At the optB88-vdW level, V2Ni3Pd3 (space group Fmmm) (remark: another spin order may be lower) shows a net magnetic moment of 2.30 μB per formula unit.